Compound & Symmetry & Case & Method & Remark & Result \\
\hline
C$_{11}$H$_{13}$ON$_4$Cl & P1, #1 & - & r2SCAN+rVV10 & - & m*$_{DOS}$ (electrons) 3.8 m_e; N$_c$ at 300 K 1.9e+20 cm^-3; energy separation to the next conduction band 0.62 eV; effective mass of holes 4.4 m_e; valence-band density-of-states effective mass 6.6 m_e; hole effective density of states (Nv) at 300 K 4.3e+20 cm^-3 \\
Ag$_2$LuBiTe$_4$ & P2/m, #10 & - & MS2 & doubtful: it includes the strain energy of another functional's geometry & formation enthalpy -0.4 eV per atom \\
Fe$_{10}$Si & C2/m, #12 & FM & r²SCAN & - & calculated band gap 0.0 eV \\
CdSiP2 & I-42d & P vacancy, in the growth that favours it most & r2SCAN with HSE06 band edges & further charges may be stable & formation energy (E$_F$ = E$_g$/2) 2.43 eV \\
C$_{26}$H$_{20}$CoN$_{10}$S$_2$ & C2/m, #12 & - & r2SCAN+rVV10 & - & magnitude of C$_Q$(S) 35.8 MHz; highest S NQR frequency 17.9 MHz \\
Sn$_{12}$PoS$_{23}$ & R3, #146 & - & HSE06+D3 & - & calculated band gap 1.8 eV \\
CeTiGe & I4/mmm, #139 & - & HISS & - & total magnetic moment per atom 1.0 μ_B/atom \\
C$_6$H$_{18}$Cl$_4$P$_2$Re & P2$_1$/c, #14 & - & r2SCAN+rVV10 & - & EFG tensor eigenvalue V$_{zz}$ for Re -17.0 ×10²¹ V/m²; η$_Q$(Re) 0.22; magnitude of C$_Q$(Re) 795 MHz; highest Re NQR frequency 236 MHz; EFG tensor eigenvalue V$_{zz}$ for P -6.34 ×10²¹ V/m²; η$_Q$(P) 0.02 \\
InGaAlSb3 & Imm2 & (001) surface, ending in In over Sb and Al, from the bulk band edges & HSE06 & - & surface IP 4.2 eV \\
a-Si–Al–Mg–B–O–N (14.6 at.% Si, 12.4 at.% Al, 10.2 at.% Mg, 7.1 at.% B, 29.5 at.% O and 26.2 at.% N) & - & - & r2SCAN+rVV10 & a learned potential made the glass & longitudinal sound velocity v$_l$ 8.33 km s⁻¹; shear sound velocity 4.69 km s⁻¹ \\
CaSnF$_6$ & Fm$\bar{3}$m, #225 & F monovacancy (VF) & r2SCAN with HSE06 band edges & - & unpaired electron count at charge +1 0.00; unpaired electron count at charge 0 1; unpaired electron count at charge -1 0.00 \\
Sc$_4$PtGaO & Cmcm, #63 & - & r²SCAN & - & worst-axis ρ$_{0λ}$ 96.9 ×10⁻¹⁶ Ω m² \\